SrN (space group C2/m) by DFT-r2SCAN (remark: without LO-TO splitting) => top zone-centre optical mode 1484 cm-1
Mg3Te2Se (space group Cc), N on Te's site, site 4a at 0.39 0.25 0.64 by r²SCAN+rVV10 with HSE06 band edges (remark: further charges may be stable) => zero-phonon line for electron capture in charge state 0 2.39 eV, reorganization energy for electron capture by the q = 0 defect 0.40 eV, mean phonon energy of the q → q − 1 electron-capture transition with q = 0 27 meV, lower bound on the Huang–Rhys factor S for electron capture in charge state 0 15.2, classical electron capture barrier for charge state 0 2.44 eV, peak photon energy emitted if electron capture by the 0 charge state is radiative 1.99 eV
ordered IrIn0.2Ga0.8 (101) (space group P4/mmm), 11.8 Å thick film by DFT-r2SCAN => average nearest-neighbor distance 2.529 Å, film thickness (nucleus to nucleus) 11.53 Å, shortest interatomic distance 2.456 Å
Al2O3 (space group C2/c) by DFT-r2SCAN => hole effective mass along b 2.5 m0, hole effective mass mh* at 15° to the [101] axis 3.4 m0, hole effective mass mh* at 17° to the [10−1] axis 5.0 m0
Zn5SeS4 (space group I-4m2), Se vacancy, in the growth that favours it most by r²SCAN with HSE06 band edges => E_form at the VBM (q = +2) -0.91 eV, E_form at the VBM (q = +1) 0.91 eV, E_form at the VBM (q = 0) 2.00 eV, E_form at the VBM (q = -1) 4.44 eV, E_form at the VBM (q = -2) 6.99 eV
C2H6Br2S (space group P21/c) by r²SCAN+rVV10 => principal component of the electric field gradient at the sulfur site -14.7 ×10²¹ V/m², electric field gradient asymmetry η at the sulfur nucleus 0.19, absolute value of the nuclear quadrupole coupling constant of sulfur 24.6 MHz, max. NQR freq. (S) 12.4 MHz
Ca2Au6Ge (space group P-3m1) by DFT-r2SCAN => lightness (L*) 87, a* -3, b* (CIELAB color) 6, metric chroma C*ab 6
ZrNiGe2 (space group P4/nmm) by DFT-PBEsol => lowest zone-center optical phonon frequency (negative if imaginary) 99.59 cm-1, e-ph resistivity at 300 K (I ∥ ab) 21.63 micro-ohm cm, phonon-limited resistivity along the c axis at 300 K 40.85 micro-ohm cm, total EPC strength λ 0.317, mean free path le of conduction electrons at 300 K 6.050 nm
IrAl2Si2 (space group C2/m) by DFT-PBEsol => E_form -0.4 eV/atom
Y4BBr6 (space group Pbam) by r²SCAN+rVV10 => yttrium 4d occupation number per atom 1.8, occupied Y 4d band center relative to the Fermi level -3.36 eV, boron 2p occupation number per atom 2.7, occupied B 2p band center relative to the Fermi level -1.41 eV, bromine 4p occupation number per atom 5.3, occupied Br 4p band center relative to the Fermi level -5.07 eV
layered hexagonal MgMoN2, Mo interstitial (Mo_i) by r²SCAN with HSE06 band edges => zero-phonon line for hole capture in charge state 0 0.65 eV, reorganization energy for hole capture by the q = 0 defect 0.17 eV, mean phonon energy ħω for hole capture at q = 0 41 meV, lower bound on the electron–phonon coupling strength (Huang–Rhys S) for hole capture at defect charge 0 4.1, classical energy barrier for hole capture by multiphonon emission at charge 0 0.34 eV, luminescence band maximum for radiative capture of a hole by the defect with charge 0 0.48 eV
NiTi2S4 (space group Cm) by DFT-r2SCAN => real relative permittivity (n² − k²) at 633 nm 7.1, imaginary part of the dielectric constant at a wavelength of 633 nm 13